Computed values

Crystal	Symmetry	Functional	Net magnetic moment [μB per formula unit]
Mn2Se3	R-3	r²SCAN	7.22
F1 Mg1 N1 Se2 Y2	P21/m	r2SCAN+rVV10	0.00
Cu4 Sc5 Ti1	P4/mmm	r²SCAN	0.00
F2 O1 Sn2	C2/m	rev-vdW-DF2	0.00